Computed values

Within r²SCAN, LaCoSn3 (Cmmm) is found to have an energy above hull (E_hull) of 23 meV atom⁻¹, an E_coh per atom of 4.11 eV/atom, a Fermi-level density of states of 0.50 per eV per atom, a Sommerfeld parameter γ from the bare DOS at EF of 5.90 mJ/(mol K²), a crystallographic density Dx of 7.49 g/cm^3 and a formation enthalpy with spin-orbit coupling of -0.427 eV/atom. Cu4Au3Zn2 (P-1) was studied in r²SCAN, where its energy above hull (E_hull) equals 17 meV atom⁻¹, its E_coh per atom equals 3.31 eV/atom, its Fermi-level density of states equals 0.27 per eV per atom, its Sommerfeld parameter γ from the bare DOS at EF equals 5.76 mJ/(mol K²), its crystallographic density Dx equals 12.82 g/cm^3 and its formation enthalpy with spin-orbit coupling equals -0.118 eV/atom.